Simulation summary

Task: estimate the r2SCAN+rVV10 result for Fr<sub>2</sub>ScTe<sub>3</sub> [No. 63].
Answer: volume 44.4 Å³/atom

Q: What does r²SCAN give for Mo<sub>2</sub>Rh [No. 139]?
A: The wavelength (dip in reflectance) is 440 nm and the reflectance (dip in reflectance) is 62 %.

Task: estimate the r²SCAN result for Li<sub>2</sub>CeNpSe<sub>4</sub> [No. 10].
Answer: calculated least direct gap 0.57 eV and calculated band gap with spin-orbit coupling 0.51 eV

Q: What does r²SCAN give for amorphous zirconia with a largely disordered Cd<sub>3</sub>Ru overlayer, interfacial oxygen 7 nm⁻² (remark: a learned potential made the glass)?
A: The work function of the parted electrode is 4.905 eV.

Task: estimate the r2SCAN+rVV10 result for CsCuCl<sub>2</sub>F [No. 69].
Answer: electron mass (along a) 0.29 m_e and electron mass (along b) 17 m_e

Q: What does HSE06 give for Ni<sub>5</sub>O<sub>8</sub> [No. 166]?
A: The electronic permittivity is 7.14, the refractive index is 2.67, the birefringence is 0.933, the reflectance below the gap is 0.207 and the electronic polarisability is 21.4 Å³ per formula unit.

Task: estimate the PET-OMat-S (machine-learned potential) result for Hf3Ag [P4/mmm].
Answer: volume 21.0 Å³/atom

Task: estimate the r²SCAN result for Lu<sub>6</sub>WO<sub>12</sub> [No. 148].
Answer: band gap's slope at 300 K -1.14 meV/K, band gap's zero point shift -819 meV, band gap's shift at 300 K -1034 meV, band gap's change from 0 to 300 K -215 meV and mean electronic permittivity 4.40

Q: What does r²SCAN give for Y<sub>3</sub>Zn<sub>2</sub>Al<sub>7</sub> [No. 166]?
A: The bulk modulus is 87 GPa.

Q: What does r²SCAN give for Ba<sub>2</sub>AgIn [No. 11]?
A: The elastic constant (C44) is 7.5 GPa, the elastic constant (C55) is 8.3 GPa, the elastic constant (C66) is 7.9 GPa, the elastic constant (C15) is 0.1 GPa, the elastic constant (C25) is 0.0 GPa and the elastic constant (C35) is -1.7 GPa.

Q: What does r2SCAN+U give for Na<sub>3</sub>Ni<sub>2</sub>OsO<sub>6</sub> [No. 12]?
A: The mean Bader basin volume (Na) is 7.5 Å³, the mean Bader basin volume (Ni) is 9.1 Å³, the mean Bader basin volume (Os) is 10.9 Å³ and the mean Bader basin volume (O) is 12.6 Å³.

Q: What does r²SCAN give for Zr<sub>2</sub>NiGeSi [No. 12]?
A: The bulk modulus is 157 GPa.

Q: What does r²SCAN give for LaNb3Ga2B4 [P2/c]?
A: The energy above competing phases is 43 meV/atom.

Q: What does HSE06 give for a random alloy of Pb0.75Mn0.25Se [Fm-3m]?
A: The calculated band gap is 0.94 eV.

Q: What does r2SCAN+rVV10 give for RbCuMnTe<sub>2</sub> [No. 119] (at 300 K)?
A: The lattice thermal conductivity is 1.1 W/(m K), the isotopically pure lattice thermal conductivity is 1.2 W/(m K), the lattice thermal conductivity in 100 nm grains is 0.89 W/(m K), the lattice thermal diffusivity is 0.80 mm²/s, the isochoric heat capacity is 1.44 MJ/(m³ K) and the heat capacity weighted anharmonic linewidth percent of frequency is 4.4.

Q: What does HSE06 give for BiNiSc<sub>2</sub>O<sub>6</sub> [No. 146]?
A: The sizes of the largest moments within atomic spheres (Ni) is 1.71 μB, the sizes of the largest moments within atomic spheres (O) is 0.14 μB and the sizes of the largest moments within atomic spheres (Bi) is 0.11 μB.

Q: What does r²SCAN give for CuIn [No. 63]?
A: The plasma frequency is 8.53 eV, the rms Fermi velocity is 12.5 ×10⁵ m/s, the resistivity times mean free path is 8.75 ×10⁻¹⁶ Ω m², the lowest plasma frequency is 8.05 eV, the highest plasma frequency is 8.82 eV and the resistivity times mean free path along best axis is 8.13 ×10⁻¹⁶ Ω m².

Q: What does HSE06 give for BiAlTeO<sub>6</sub> [No. 149]?
A: The electronic permittivity is 4.24, the refractive index is 2.06, the birefringence is 0.032, the reflectance below the gap is 0.120 and the electronic polarisability is 13.9 Å³ per formula unit.

Task: estimate the r2SCAN+U+rVV10 shifted to the HSE06 gap result for RbSrTiBr<sub>6</sub> [No. 9].
Answer: calculated onset above band gap 0.11 eV, onset of direct absorption at 10 per μm 3.90 eV, direct absorption at 589 nm 0.00 per μm and efficiency of an ideal solar cell 0.5 μm thick by direct absorption 3.6 %

Task: estimate the MGGAC result for TlPbGaBr<sub>6</sub> [No. 143].
Answer: mean electron effective mass 0.93 m_e

Q: What does r²SCAN give for Mg<sub>8</sub>Ir<sub>2</sub>Sn [No. 71]?
A: The field gradient Vzz (Sn) is 8.65 ×10²¹ V/m² and the field gradient's asymmetry (Sn) is 0.67.

Task: estimate the r²SCAN result for Y<sub>3</sub>Ru<sub>2</sub>Ge [No. 123].
Answer: wavelength (dip in reflectance) 460 nm and reflectance (dip in reflectance) 43 %

Task: estimate the LDA result for Ta8Ge3C [P422].
Answer: density of states within about 0.4 eV of the Fermi level 0.521 states/eV per atom

Q: What does r²SCAN give for CsMn(CN)<sub>3</sub> [No. 225] (at 600 K)?
A: The median speed (heat carriers) is 3.8 km/s.

Task: estimate the r2SCAN+rVV10 shifted to the HSE06 gap result for Rb1 S5 Sr2 U1 [Immm].
Answer: refractive index at long wavelengths 2.25, electronic permittivity 5.05, refractive index at 589 nm 2.49, birefringence at long wavelengths 0.109, birefringence at 589 nm 0.088 and onset of direct absorption at 1 per μm 2.23 eV

Task: estimate the PBEsol+DMFT result for FeRu<sub>5</sub>Sn<sub>6</sub> [No. 12].
Answer: largest lasting moment of a d shell in the paramagnet 2.595 μB and largest instantaneous moment of a d shell 2.774 μB

Task: estimate the r2SCAN+U result for Y<sub>3</sub>VO<sub>6</sub> [No. 148].
Answer: energy above hull 22 meV/atom and density 5.05 g/cm³

Task: estimate the r2SCAN+rVV10 with HSE06 band edges result for I4/mmm TaNi2(110) on F-43m AlAs(110) (remark: this method failed a lab check: a barrier's change between two metals on one substrate).
Answer: electron barrier 0.75 eV and hole barrier 1.23 eV

Q: What does PET-OMat-S (machine-learned potential) give for Sr<sub>2</sub>MgZn [No. 123] (+3.38% shear strain between [100] and [001])?
A: The lowest optical phonon at the zone centre (negative if imaginary) is 71.86 cm⁻¹.

Task: estimate the r²SCAN result for Co2Ir [Immm].
Answer: field gradient Vzz (Co) -1.82 ×10²¹ V/m², quadrupole coupling size (Co) 18.5 MHz and highest NQR line (Co) 3.94 MHz

Task: estimate the r2SCAN+rVV10 result for Pa-3 SrN2O6(110) on P21/m ZrSe3(001).
Answer: work of separation 0.223 J/m², shortest distance across 3.18 Å and interface dipole 0.501 eV

Task: estimate the r²SCAN result for K<sub>6</sub>Au<sub>2</sub>Se<sub>3</sub>S [No. 146].
Answer: formation energy -1.13 eV/atom